Within r²SCAN+rVV10, Y5SbS5 [No. 12] is found to have a bare conduction-electron plasma energy Ep of 3.71 eV, a minimum Drude plasma frequency over polarization directions of 3.16 eV, an energy of the lowest-lying plasmon of 1.61 eV, a width of the transparency window above the plasmon of 0.55 eV, an opaque-surface solar absorptance α_sol of 62 % and a daylight transmission at 10 nm thickness of 83 %.
Within r2SCAN meta-GGA, BeCdGe2P4 [I-4] (at 600 K) is found to have an intragranular κ_lat along the a axis (grain size 100 nm) of 4.3 W/mK, an intragranular κ_lat along the b axis (grain size 100 nm) of 4.3 W/mK and a κL along c in a single 100 nm grain of 3.2 W/mK.
Mg5Y [No. 65] (+3.6% shear strain between [001] and [100]) was studied in r2SCAN meta-GGA, where its calculated band gap equals 0.00 eV.
Within r²SCAN+rVV10, Li2CaGeBr6 [No. 15] is found to have a principal EFG component Vzz at the Li site of -0.037 ×10²¹ V/m², an asymmetry parameter of the electric field gradient at Li of 0.76, a magnitude of e²qQ/h at the Li site of 0.036 MHz, a frequency of the uppermost Li NQR line of 0.020 MHz, a principal EFG component Vzz at the Ca site of 0.47 ×10²¹ V/m² and an asymmetry parameter of the electric field gradient at Ca of 0.06.
Within r2SCAN meta-GGA, LaSb5O12 [R-3m] is found to have a vib. free energy (50 K) of 67 meV per atom, a vib. free energy (100 K) of 66 meV per atom, a vib. free energy (200 K) of 56 meV per atom, a vib. free energy (298 K) of 39 meV per atom, a vib. free energy (600 K) of -48 meV per atom and a vib. free energy (1000 K) of -219 meV per atom.
InRhBr6 [No. 5] was studied in r²SCAN+rVV10 shifted to the HSE06 gap, where its energy at which direct absorption first reaches 1 per micrometre equals 3.16 eV, its calculated onset energy in excess of the band gap Eg equals 0.29 eV, its energy at which direct absorption first reaches 10 per micrometre equals 3.33 eV, its direct-transition absorption coefficient α(589 nm) equals 0.00 per μm and its ideal PCE at 0.5 μm absorber thickness (direct transitions only) equals 2.9 %.
Within r2SCAN meta-GGA, CdHf(PO4)2 [C2/m] is found to have an electron occupation of the 4d subshell per cadmium atom of 9.9, a barycentre of the filled part of the Cd 4d band referenced to the valence band edge Ev of -6.31 eV, an electron occupation of the 5d subshell per hafnium atom of 1.7, a barycentre of the filled part of the Hf 5d band referenced to the valence band edge Ev of -4.42 eV, an electron occupation of the 3p subshell per phosphorus atom of 1.0 and a barycentre of the filled part of the P 3p band referenced to the valence band edge Ev of -5.23 eV.
Co3FeS8 [No. 148] was studied in HSE06 hybrid DFT, where its calculated single-spin-channel band gap equals 2.89 eV.
Within r²SCAN+rVV10, CsRbPo4 [No. 123] is found to have a principal EFG component Vzz at the Cs site of -9.31 ×10²¹ V/m², an asymmetry parameter of the electric field gradient at Cs of 0.00, a magnitude of e²qQ/h at the Cs site of 0.772 MHz, a frequency of the uppermost Cs NQR line of 0.165 MHz, a principal EFG component Vzz at the Rb site of -3.60 ×10²¹ V/m² and an asymmetry parameter of the electric field gradient at Rb of 0.00.
Within r2SCAN meta-GGA, Ac3Cu2CmO8 [No. 99] is found to have a spin-orbit-corrected formation energy per atom of -2.768 eV atom⁻¹ and a DOS at the Fermi level (SOC included) of 0.33 per eV per atom.
Within HSE06 + SOC, holes in ZnGa2Te2S2 [P1] is found to have a thermoelectric power at 300 K and a carrier density of 1e+18 cm⁻³ of 509 μV K⁻¹, a thermoelectric power at 300 K and a carrier density of 1e+19 cm⁻³ of 314 μV K⁻¹, a thermoelectric power at 300 K and a carrier density of 1e+20 cm⁻³ of 143 μV K⁻¹ and a thermoelectric power at 300 K and a carrier density of 1e+21 cm⁻³ of 46 μV K⁻¹.
Within r2SCAN meta-GGA, Pr3NbO7 [No. 63] is found to have a second-order elastic constant C44 of 66.5 GPa, a second-order elastic constant C55 of 101 GPa and a second-order elastic constant C66 of 72.6 GPa.
SrBi2MgSe5 [No. 62] (no spin) was studied in r2SCAN meta-GGA, where its ρ equals 6.18 g/cm³ and its cohesive energy of the solid equals 3.36 eV atom⁻¹.
Y4MgZn [No. 123] was studied in r2SCAN meta-GGA, where its shear modulus μ equals 28.4 GPa, its elastic modulus (E) equals 70.9 GPa, its Poisson's ratio equals 0.25, its ρ equals 4.39 g/cm³, its K equals 46.4 GPa and its elastic anisotropy (universal index) equals 1.3.
Within r²SCAN + SOC, Sr2Pd3O8 [No. 166] (remark: The undoped crystal's own electrons and holes change the coefficient by 10 μV/K or more up to 10¹⁸ per cm³ at 600 K and up to 10¹⁹ at 900 K, and the second set's often at heavier doping and lower temperature too. Those values, of which some even have their sign reversed, hang on the gap, and on giving electrons and holes the same relaxation time. r2SCAN usually makes a gap too narrow. HSE06 gives these bands a gap of 2.35 eV) is found to have an intrinsic electrical conductivity divided by the relaxation time at 600 K of 0.0049 ×10¹⁸ per Ω m s and an intrinsic electrical conductivity divided by the relaxation time at 900 K of 0.10 ×10¹⁸ per Ω m s.
Within r2SCAN meta-GGA, VCrIrSi [F-43m] is found to have a N_3d(EF) of V in states/(eV·V atom) of 0.27, a N_3d(EF) of Cr in states/(eV·Cr atom) of 0.53, a N_5d(EF) of Ir in states/(eV·Ir atom) of 0.20 and a N_3p(EF) of Si in states/(eV·Si atom) of 0.018.